Simulation summary

crystal & symmetry & method & result \\
\hline
Sc3BSb & Pm-3m & r2SCAN & interband ε2 (3 eV) 21; interband ε2 (5 eV) 9.5 \\
HfWZn4 & F-43m & r2SCAN & field gradient Vzz (Hf) 0.00 ×10²¹ V/m²; field gradient Vzz (W) 0.00 ×10²¹ V/m²; field gradient Vzz (Zn) 5.29 ×10²¹ V/m²; field gradient's asymmetry (Zn) 0.00; quadrupole coupling size (Zn) 15.6 MHz; highest NQR line (Zn) 4.68 MHz \\
CaFeGa$_4$ & Pmma & r2SCAN & net moment 0.00 μB per atom \\
BaNiSi & Pnma & r2SCAN & volume 24.6 Å³ per atom \\
Ca$_3$Ta$_3$WN$_8$ & R$\bar{3}$m & r2SCAN & quadrupole coupling size (Ta) 300 MHz; highest NQR line (Ta) 64.2 MHz; field gradient Vzz (W) -8.50 ×10²¹ V/m²; field gradient's asymmetry (W) 0.00 \\
YSc$_3$P$_4$ & Cmmm & r2SCAN & colour CIELAB (L*) 69; colour CIELAB (a*) 1; colour CIELAB (b*) 1; colour CIELAB (C*) 2 \\
Li$_3$MnV(PO$_4$)$_3$ & P$\bar{1}$ & r²SCAN+U & energy above hull 26 meV/atom; density 2.99 g/cm³ \\
monoclinic Ga$_2$O$_3$(100) with a CuBr(110) overlayer & - & r²SCAN+rVV10 with HSE06 band edges & valence offset (film less substrate) 2.70 eV; conduction offset (film less substrate) 0.72 eV \\